| compound | space group | method | unscreened intraband plasma energy [eV] | unscreened plasma energy (minimum over polarisation directions) [eV] | lowest plasmon frequency [eV] | α_s (opaque sample) [%] | daylight transmittance of a 10 nm film [%] | width of the photon-energy range with hyperbolic dispersion [eV] |
|---|---|---|---|---|---|---|---|---|
| BaRh2Sn intermetallic | No. 59 | r²SCAN | 3.05 | 1.44 | 10.18 | 46 | 30 | 0.00 |